Simulation summary

Ga₂Ge₂Ni₇ in P-6m2, #187 | DFT-r2SCAN | germanium 4s occupation number per atom 1.5 | DOS-weighted average of E − EF over occupied Ge 4s states -9.73 eV | germanium 4p occupation number per atom 3.0 | DOS-weighted average of E − EF over occupied Ge 4p states -4.58 eV
Ca₂CrHfO₆ in P2₁/c, #14 | r2SCAN+SOC | spin contribution to the magnetization 0.20 T
LaSF in P4/nmm | r2SCAN+SOC | intrinsic conductivity per unit relaxation time (σ/τ) at T = 900 K 7.4e-05 ×10¹⁸ per Ω m s
CuS₄SnV in Imma, #74 | DFT-r2SCAN | d(log moment)/d(log volume) 0.32 | bulk modulus B 85.6 GPa
FeInO₆Te in P4₂nm, #102 | r2SCAN+U | theoretical minimum direct band gap 2.28 eV | theoretical band gap in the presence of spin-orbit coupling 2.28 eV
Co₆F₁₁O in C2, #5 | r2SCAN+U | nearest-neighbour bond length d(Co–O) 1.74 Å | nearest-neighbour bond length d(Co–F) 1.99 Å
Ag₂AlAu₄ in Cmmm, #65 | DFT-r2SCAN | V/N 17.4 Å³/atom
KBaBiTeO6 in R3 | DFT-HSE06 | theoretical minimum direct band gap 3.81 eV
TlFePuO6 in P-31c | DFT-r2SCAN | electron effective mass 5.80 m_0
AlCaMg₁₁ in C2/m, #12 | DFT-r2SCAN | electron population outside the atomic regions per formula unit 3.96
AuInMg₃ in C2/m, #12 | DFT-r2SCAN | D(EF) with spin-orbit interaction 0.31 per eV per atom
C17H17FO2 in P-1 | r2SCAN+rVV10 | incompressibility 13 GPa
FLa₂NTe in I-4m2, #119 | DFT-r2SCAN (remark: signs depend on the cell's orientation) | Pockels tensor component r51 (electronic part) -2.32 pm/V | Pockels tensor component r13 (electronic part) -2.09 pm/V
CaIrSb₂ in P4/nmm, #129, Ir-193 Moessbauer spectrometry | DFT-r2SCAN | δ(Ir) relative to metallic Ir -0.93 mm/s
CCuNTe in R3m, #160 | DFT-PBEsol (remark: doubtful: two programs disagree under PBEsol) | direction-averaged CLTE at 300 K 7.154 ppm/°C | linear expansion coefficient α∥c at 300 K -6.356 ppm/°C
PtPd3Ni4 in I4/mmm | DFT-HSE06 | density of electronic states g(E) within roughly 0.2 eV on either side of the Fermi level 0.402 states/eV per atom | spin polarisation in the vicinity of the Fermi level -49.93 % | largest atomic spin magnetic moment 1.287 μB
PdZn₃ in I4/mmm, #139, point defect Vac(Pd) (q = 0), 36-atom cell, Zn-rich | optPBE-vdW (remark: doubtful: it includes the strain energy of another functional's geometry) | energy of formation 0.38 eV
C₂GeTa₄Zn in P-6m2, #187, on the lattice of V4ZnGeC2 | DFT-HSE06 | density of electronic states g(E) within roughly 0.2 eV on either side of the Fermi level 0.362 states/eV per atom
GaNbV₂ in P4/mmm, #123 | DFT-r2SCAN | unscreened Drude plasma energy 2.98 eV | minimum Drude plasma frequency over polarization directions 1.97 eV | first (lowest) plasmon energy 19.24 eV | opaque-surface solar absorptance α_sol 43 % | luminous transmittance T_lum for a 10 nm thin film 16 % | hyperbolic window width 0.00 eV
BiO₆RuTi in P312, #149 | r2SCAN+SOC | magnetocrystalline anisotropy constant 0.20 MJ/m³ | magneto-crystalline anisotropy energy E_MCA 0.14 meV per magnetic atom
ScTe5 in Cm | r2SCAN+rVV10 (remark: metallic, and in good metals electrons carry most of the heat) | Pugh ratio (K/G) 1.72 | speed of sound (longitudinal) 2.96 km s⁻¹ | shear wave velocity 1.69 km s⁻¹ | vm 1.88 km s⁻¹ | characteristic Debye temperature Θ 180 K | glass limit of κ_lat 0.36 W m-1 K-1
Sn5S2Se2Te in R3m | GW (G₀W₀@r2SCAN) (remark: doubtful) | theoretical band gap Eg 0.33 eV
BaIrO₅ in P-1, #2 | DFT-r2SCAN | modulus of elasticity in shear 28.1 GPa | Young's modulus of elasticity 73.4 GPa | Poisson ratio 0.31 | density ρ 7.02 g/cm³ | bulk modulus B 61.7 GPa | AU 0.85
O₆Pb₃Sn in R-3, #148, (11-20) face, 8.9 Å film | r2SCAN+rVV10 (remark: doubtful: it includes the strain energy of another functional's geometry) | γ_surf 1.11 J m-2